Computed values

SnInMo [No. 70]; DFT (r2SCAN); mean atomic volume 21.3 A^3/atom
TeSe2O6 [No. 205]; hybrid DFT (HSE06); theoretical E_g (direct) 3.38 eV
LuHCl [R-3m]; vdW-DF-cx (remark: doubtful: it includes the strain energy of another functional's geometry); E_f -1.47 eV/atom
YSiF7 [No. 4]; DFT (r2SCAN); highest LO frequency of the IR-active modes 849 cm^-1
OsHfB2 [No. 62]; DFT (r2SCAN); theoretical energy band gap 0.00 eV
Bi5KS8 [No. 8]; an optimally tuned hybrid with spin-orbit coupling; theoretical energy band gap 1.11 eV
MoCu15Au16 [No. 139]; DFT (r2SCAN); length of lattice vector a 8.203 angstrom; unit-cell parameter c 13.98 angstrom
Ta2BaN4 [No. 9], holes; HSE06 + spin-orbit coupling; maximum PF/τ at 300 K 8.2 ×10¹⁰ W/(m K² s); maximum PF/τ at 600 K 15 ×10¹⁰ W/(m K² s); maximum PF/τ at 900 K 19 ×10¹⁰ W/(m K² s)
Al2AuAgO4 [No. 187]; HSE06 + spin-orbit coupling; intrinsic Seebeck coefficient at 900 K with DOS scattering -608 μV K⁻¹
InCsBr3 [No. 44], -4.5% biaxial strain in the (001) plane; DFT (r2SCAN) (remark: without LO-TO splitting); maximum zone-center phonon frequency (no LO-TO splitting) 237 cm^-1
sodalite-type Li4Be3As3O12Cl; DFT (r2SCAN); density of states effective mass for electrons 0.61 m0; electron effective density of states (Nc) at 300 K 1.2e+19 per cm³; energy offset of the second conduction band from the first 1.25 eV; hole effective mass 16 m0; effective hole mass for density of states calculations 22 m0; N_v at 300 K 2.6e+21 per cm³
PtIr5Mg2B2 [No. 127]; DFT (r2SCAN); plasma energy ħω_p 3.92 eV; RMS Fermi velocity 3.76 ×10⁵ m/s; bulk resistivity × electron mean free path 13.6 ×10⁻¹⁶ Ω m²; ħω_p,min 2.64 eV; maximum plasma frequency 5.66 eV; ρλ product along the best axis 6.78 ×10⁻¹⁶ Ω m²
LaGeNbO6 [P-31c]; SevenNet-l3i5 (machine-learned potential); C44 50.02 GPa; Poisson's ratio (Voigt–Reuss–Hill average) 0.331; isotropic aggregate V_P 6.136 km/s; transverse elastic wave velocity in the polycrystal 3.088 km/s; θ_D from the mean sound velocity 431.8 K
AlNb4C2As [No. 187]; DFT (r2SCAN); average Bader volume per Nb atom 13.7 Å^3; average Bader volume per Al atom 19.0 Å^3; average Bader volume per C atom 11.5 Å^3; average Bader volume per As atom 19.4 Å^3
TaNb2Mo3 [P4/mmm]; PBEsol + spin-orbit coupling; dimensionless electron–phonon coupling (EPC) strength λ 0.26; percentage of the electron-phonon coupling constant λ from the three lowest branches 20 %; superconducting critical temperature T_c 0.00 K; T_c (anisotropic) 0.00 K; phonon-enhanced Sommerfeld coefficient 9.8 mJ/(K² mol of formula units); DOS at E_F summed over both spin channels 0.55 per eV per atom
MnFe3Co4Ni8 [Pmm2], Cu substituting for Ni (site 1 of 8), 12.5% Cu; BLYP; density of electronic states g(E) within roughly 0.4 eV on either side of the Fermi level 0.876 states/eV per atom; spin polarization near the Fermi level -31.91 %; cell spin magnetic moment 21.77 μ_B; maximum local spin moment 3.084 μ_B